Computed values

formula, space group, system, functional, surface ionization energy [eV]
KMo2O2Cl7 (010), "C2/c, no. 15", "outermost layer KCl3, subsurface 2 Cl and O2Cl2, from the bulk band edges", r²SCAN+U+rVV10, 7.00